Simulation summary

With r2SCAN+rVV10 with HSE06 band edges, we obtain for the hexagonal K3As(0001)/rhombohedral Al2O3(0001) heterojunction a ΔEv (K3As relative to Al2O3) of 4.13 eV and a ΔEc (K3As relative to Al2O3) of -3.34 eV. With r2SCAN+rVV10 with HSE06 band edges, we obtain for the orthorhombic Ba3P4(010)/post-perovskite CaPtO3(010) heterojunction a ΔEv (Ba3P4 relative to CaPtO3) of 1.18 eV and a ΔEc (Ba3P4 relative to CaPtO3) of -0.86 eV. Calculations on the cubic GaN(100)/rock-salt LiF(100) heterojunction with r2SCAN+rVV10 with HSE06 band edges yield a ΔEv (GaN relative to LiF) of 5.49 eV and a ΔEc (GaN relative to LiF) of -3.36 eV. With r2SCAN+rVV10 with HSE06 band edges, we obtain for F-43m SiC(110) on Fm-3m CaO(100) a ΔEv (SiC relative to CaO) of 1.52 eV and a ΔEc (SiC relative to CaO) of -1.57 eV. Calculations on the cubic BeS(110)/orthorhombic Sn2S3(001) heterojunction with r2SCAN+rVV10 with HSE06 band edges yield a ΔEv (BeS relative to Sn2S3) of -1.28 eV and a ΔEc (BeS relative to Sn2S3) of 1.58 eV. Calculations on Fm-3m NiO(100) on Cmcm SnSe(010) with r2SCAN+rVV10 with HSE06 band edges yield a ΔEv (NiO relative to SnSe) of -1.08 eV and a ΔEc (NiO relative to SnSe) of 3.06 eV. With r2SCAN+rVV10 with HSE06 band edges, we obtain for I-42d CuGaSe2(101) on I-42d ZnGeAs2(101), fit 2 (remark: this method missed its lab check) a ΔEv (CuGaSe2 relative to ZnGeAs2) of -0.80 eV and a ΔEc (CuGaSe2 relative to ZnGeAs2) of -0.46 eV. With r2SCAN+rVV10 with HSE06 band edges, we obtain for P-4m2 CdZnTe2(100) [zincblende (110)] on P-4m2 HgCdTe2(100) [zincblende (110)], fit 3 (remark: not checked against measurements) a ΔEv (CdZnTe2 relative to HgCdTe2) of -0.14 eV and a ΔEc (CdZnTe2 relative to HgCdTe2) of 0.96 eV. With r2SCAN+rVV10 with HSE06 band edges, we obtain for I-42d ZnSiAs2(100) on Fd-3m Si(100), fit 2 (remark: this method missed its lab check) a ΔEv (ZnSiAs2 relative to Si) of 0.23 eV and a ΔEc (ZnSiAs2 relative to Si) of 0.81 eV. Calculations on the cubic BeSe(110)/tetragonal SnO(001) heterojunction with r2SCAN+rVV10 with HSE06 band edges yield a ΔEv (BeSe relative to SnO) of -2.14 eV and a ΔEc (BeSe relative to SnO) of 0.952 eV. Calculations on the rhombohedral RbLuO2(10-14)/tetragonal CuAlS2(110) heterojunction with r2SCAN+rVV10 with HSE06 band edges yield a ΔEv (RbLuO2 relative to CuAlS2) of -0.426 eV and a ΔEc (RbLuO2 relative to CuAlS2) of 1.61 eV. With r2SCAN+rVV10 with HSE06 band edges, we obtain for R-3 MgPdF6(01-12) on P3121 AlPO4(10-10) a ΔEv (MgPdF6 relative to AlPO4) of 0.23 eV and a ΔEc (MgPdF6 relative to AlPO4) of -3.37 eV. With r2SCAN+rVV10 with HSE06 band edges, we obtain for I-42d CuInSe2(110) on P-4m2 InGaP2(100) [zincblende (110)] (remark: not checked against measurements) a ΔEv (CuInSe2 relative to InGaP2) of 0.12 eV and a ΔEc (CuInSe2 relative to InGaP2) of -0.92 eV. Calculations on the tetragonal CuGaTe2(103)/chalcopyrite CuInTe2(103) heterojunction, coincidence cell 2 with r2SCAN+rVV10 (remark: not checked against measurements) yield a ΔEv (CuGaTe2 relative to CuInTe2) of 0.06 eV and a ΔEc (CuGaTe2 relative to CuInTe2) of 0.38 eV. With r2SCAN+rVV10 with HSE06 band edges, we obtain for the orthorhombic PtGeSe(010)/cubic BaSnO3(110) heterojunction, coincidence cell 4 a ΔEv (PtGeSe relative to BaSnO3) of 2.37 eV and a ΔEc (PtGeSe relative to BaSnO3) of 0.685 eV. Calculations on Pnma SrCaSn(100) on C2/c CaAl4O7(100) with r2SCAN+rVV10 with HSE06 band edges yield a ΔEv (SrCaSn relative to CaAl4O7) of 4.30 eV and a ΔEc (SrCaSn relative to CaAl4O7) of -0.96 eV. Calculations on the trigonal ZrS2(0001)/orthorhombic CaSc2O4(001) heterojunction with r2SCAN+rVV10 with HSE06 band edges yield a ΔEv (ZrS2 relative to CaSc2O4) of 0.07 eV and a ΔEc (ZrS2 relative to CaSc2O4) of -3.46 eV. With r2SCAN+rVV10 with HSE06 band edges, we obtain for the rock-salt NaI(100)/cubic BaZrO3(100) heterojunction a ΔEv (NaI relative to BaZrO3) of 1.34 eV and a ΔEc (NaI relative to BaZrO3) of 1.13 eV. With r2SCAN+rVV10 with HSE06 band edges, we obtain for Fm-3m NaCl(100) on I-42m Ag2ZnSnS4(001) a ΔEv (NaCl relative to Ag2ZnSnS4) of -2.44 eV and a ΔEc (NaCl relative to Ag2ZnSnS4) of 2.92 eV. Calculations on the orthorhombic GeSe(100)/hexagonal CaP(10-10) heterojunction, coincidence cell 2 with r2SCAN+rVV10 with HSE06 band edges yield a ΔEv (GeSe relative to CaP) of -0.725 eV and a ΔEc (GeSe relative to CaP) of -0.420 eV. Calculations on the cubic BeS(110)/SiO2(100) (P41212) heterojunction with r2SCAN+rVV10 with HSE06 band edges yield a ΔEv (BeS relative to SiO2) of 1.88 eV and a ΔEc (BeS relative to SiO2) of -1.60 eV. Calculations on the perovskite KMgH3(110)/cubic Ge(110) heterojunction, coincidence cell 2 with r2SCAN+rVV10 with HSE06 band edges yield a ΔEv (KMgH3 relative to Ge) of -3.35 eV and a ΔEc (KMgH3 relative to Ge) of -0.400 eV. With r2SCAN+rVV10 with HSE06 band edges, we obtain for the cubic SnF3(111)/β-Ba2TiO4(010) heterojunction a ΔEv (SnF3 relative to Ba2TiO4) of -0.545 eV and a ΔEc (SnF3 relative to Ba2TiO4) of -2.34 eV. Calculations on P63mc BeO(11-20) on Pn-3m Ag2O(110) with r2SCAN+rVV10 with HSE06 band edges yield a ΔEv (BeO relative to Ag2O) of -2.70 eV and a ΔEc (BeO relative to Ag2O) of 5.87 eV.